DFT results

rVV10 predicts that ScOBr (No. 12) has a unit cell volume of 479.3 Å³ and a number of atoms in the cell of 24.
r²SCAN+rVV10 predicts that BiCuHgS3 (No. 7) has a unit cell volume of 266.3 Å³ and a number of atoms in the cell of 12.
PBEsol gives Mo2IrNi (No. 47) a unit cell volume (Z = 1) of 54.87 Å³ and a volume per atom of 13.72 Å³.
r²SCAN+U gives LiMn3O2(BO3) (No. 6) a volume of the conventional unit cell of 119.9 Å³ and a number of formula units Z of 1.
PBEsol gives SrCaZr2O6 (No. 121) a unit cell volume of 267.1 Å³ and a number of atoms in the cell of 20.
PBE+D3 predicts that NaLaBiI (No. 123) has a unit-cell volume of 139.2 Å³ and a number of formula units Z of 1.
MACE-MPA-0 (machine-learned potential) predicts that SrCeO3 (No. 156) has a unit cell volume (Z = 1) of 78.58 Å³.
PBE+D3(BJ) gives Zr4S2Se3Te3 (No. 156) a unit cell volume (12 atoms) of 303.3 Å³.
HSE06 predicts that BaLa2In2Se7 (No. 55) has a unit-cell volume of 670.1 Å³, a number of atoms in the cell of 24 and a volume per atom of 27.92 Å³.
r²SCAN+rVV10 gives Cd3SF4 (R-3m) a unit cell volume (hexagonal axes, 24 atoms) of 352.3 Å³.
r2SCAN predicts that Al4P3Sb (No. 160) has a cell volume (hexagonal axes, 24 atoms) of 541.4 Å³ and a volume per atom of 22.56 Å³.
PBEsol predicts that Sr2ZnGeN (No. 11) has a conventional cell volume of 226.1 Å³ and a number of formula units Z of 2.